Calculated properties

Compound	Space group	Method	Result
InBN2	P3m1	MACE-MPA-0 (machine-learned potential)	unit-cell volume 168.0 Å³; number of formula units Z 4
CsMn3FeAs3	Pmm2	r2SCAN+rVV10	unit cell volume 178.7 Å³; number of formula units Z 1
CuMg17Zn9O27	Cm	r2SCAN meta-GGA	cell volume V (108 atoms) 1021 Å³
NaAg2ThCl8	P2/m	r2SCAN+rVV10	conventional cell volume 316.9 Å³; number of formula units Z 1
rock-salt ZnO	-	DFT (PBE)	cell volume V 81.95 Å³; number of atoms in the cell 8
YScZrO5	P-1	r2SCAN meta-GGA	volume of the unit cell 401.0 Å³; number of atoms in the cell 32
Li4CaW3O12	P2/c	r2SCAN meta-GGA	unit-cell volume 440.8 Å³; number of formula units Z 2
Y2FeCrO6	P21/c	r2SCAN+U	volume of the unit cell (20 atoms) 222.6 Å³
HgZnO2	P3m1	r2SCAN meta-GGA	volume of the conventional unit cell (4 atoms) 56.98 Å³; volume per atom 14.25 Å³
BaCdC2O6	R-3m	DFT (PBEsol)	unit cell volume (hexagonal axes, Z = 3) 406.1 Å³
austenitic Ni2MnGa	-	r2SCANh	cell volume V 197.1 Å³; number of atoms in the cell 16; volume per atom 12.32 Å³
Ba2HfFeO6	Fm-3m	BEEF-vdW	volume of the unit cell 549.2 Å³; number of formula units Z 4; volume per atom 13.73 Å³
ZrTe2	C2/m	PBE+D3(BJ)	cell volume (Z = 2) 170.2 Å³
InAlTe5	Cmc21	r2SCAN+rVV10	unit-cell volume 964.3 Å³; number of atoms in the cell 28
HfGeO4	I-4m2	DFT (PBEsol)	unit-cell volume 147.7 Å³; number of atoms in the cell 12
LuIrBeSi2	I-4m2	DFT (PBE)	unit-cell volume (10 atoms) 151.2 Å³
Mn2RuGe	F-43m	r2SCAN meta-GGA	volume of the conventional unit cell 216.2 Å³; number of atoms in the cell 16
LiSn4Te7	P-3m1	r2SCAN+rVV10	unit cell volume (Z = 1) 363.8 Å³
Sr2Ga3Ge	Fmmm	r2SCAN meta-GGA	cell volume 1209 Å³; number of atoms in the cell 48
CrO2	R3m	r2SCAN+rVV10	unit cell volume (hexagonal axes, Z = 3) 85.16 Å³
berndtite (SnS2)	P-3m1	DFT-LDA	volume of the unit cell (3 atoms) 64.88 Å³
HfSiC2	P-4m2	PET-OMat-S+D3(BJ) (machine-learned potential)	unit cell volume 51.83 Å³; number of formula units Z 1
Ba2Ag4O3	Immm	r2SCAN meta-GGA	unit cell volume 662.4 Å³; number of atoms in the cell 36
RhO(OH)	Pca21	r2SCAN+D4	unit cell volume (16 atoms) 131.4 Å³; volume per atom 8.210 Å³
Ir10CoNi	I4/mmm	PET-OMat-S (machine-learned potential)	cell volume 334.8 Å³; number of formula units Z 2
LiHgAs	Pnma	r2SCAN+rVV10	unit cell volume 246.8 Å³; number of atoms in the cell 12
SrCaLa2Pt8	C2/m	SG4	unit cell volume (24 atoms) 531.0 Å³; volume per atom 22.13 Å³
Rb3AsS4	I-43m	DFT (PBEsol)	unit-cell volume (16 atoms) 492.1 Å³
K4Ba7Te8	C2/m	r2SCAN+rVV10	cell volume V 1891 Å³; number of atoms in the cell 38
ScZnAlO4	R3m	PET-OMat-S (machine-learned potential)	unit cell volume (hexagonal axes, 21 atoms) 233.8 Å³
Fe5Ga7	I4mm	MACE-MPA-0 (machine-learned potential)	unit cell volume 368.8 Å³; number of atoms in the cell 24
IrRu7	Fm-3m	r2SCAN meta-GGA	cell volume (32 atoms) 438.1 Å³; volume per atom 13.69 Å³